DFT results

We ran SevenNet-l3i5 (machine-learned potential) on ZrCd2Al [No. 225] and found that its lowest ω_opt(Γ) (< 0 if imaginary) is 82.77 cm⁻¹.

When Cu5NiSn2 [No. 38] is calculated with PET-OMat-S (machine-learned potential), the lowest ω_opt(Γ) (< 0 if imaginary) is 79.43 cm⁻¹.

When LuInO3 [R-3c] is calculated with GGA-PBEsol, the lowest ω_opt(Γ) (< 0 if imaginary) is -144.4 cm⁻¹.

We ran GGA-PBEsol on CaGaSiH [No. 156] (+1.5% biaxial strain parallel to (0001)) and found that its lowest ω_opt(Γ) (< 0 if imaginary) is 155.2 cm⁻¹.

When anti-CdCl2-type Cs2O is calculated with GGA-PBEsol, the lowest ω_opt(Γ) (< 0 if imaginary) is 51.50 cm⁻¹.

When HfZrN2 [No. 160] is calculated with GGA-PBEsol, the lowest ω_opt(Γ) (< 0 if imaginary) is 113.3 cm⁻¹.

We ran GGA-PBEsol on tetragonal LaC2 [I4/mmm] (at 4 GPa) and found that its lowest ω_opt(Γ) (< 0 if imaginary) is 307.4 cm⁻¹.

When AgTlSe2 [No. 122] is calculated with GGA-PBEsol, the lowest ω_opt(Γ) (< 0 if imaginary) is 27.11 cm⁻¹.

We ran PET-OMat-S (machine-learned potential) on fluorite-type PtGa2 ([110]–[001] shear strain: +2.25%) and found that its lowest ω_opt(Γ) (< 0 if imaginary) is 148.4 cm⁻¹.

We ran GGA-PBE on Ir3Si [No. 221] and found that its lowest ω_opt(Γ) (< 0 if imaginary) is 55.56 cm⁻¹.

When TaWCu2 [No. 225] is calculated with PET-MAD-S 1.6 (machine-learned potential), the lowest ω_opt(Γ) (< 0 if imaginary) is 133.5 cm⁻¹.

We ran DFT-LDA on Janus SnSSe [No. 156] (+1% biaxial strain parallel to (0001)) and found that its lowest ω_opt(Γ) (< 0 if imaginary) is 152.0 cm⁻¹.

We ran r2SCAN meta-GGA on Ta3Ru2Al [No. 123] and found that its lowest ω_opt(Γ) (< 0 if imaginary) is 74.27 cm⁻¹.

We ran PET-MAD-S 1.6 (machine-learned potential) on antifluorite Li2S [Fm-3m] and found that its lowest ω_opt(Γ) (< 0 if imaginary) is 331.4 cm⁻¹.

When ScGaAl2N4 [No. 111] is calculated with GGA-PBEsol, the lowest ω_opt(Γ) (< 0 if imaginary) is 206.5 cm⁻¹, the ε∞ (isotropic average) is 5.707, the mean long-wavelength refractive index is 2.389 and the refractive index difference ne − no is 0.015.

When HfTiCN [No. 123] is calculated with GGA-PBE, the lowest ω_opt(Γ) (< 0 if imaginary) is 219.7 cm⁻¹.